Calculated properties

- La2VNiO6 (space group R-3): PBEsol (remark: not the ground state) conventional cell volume (hexagonal axes, 30 atoms) 345.5 Å³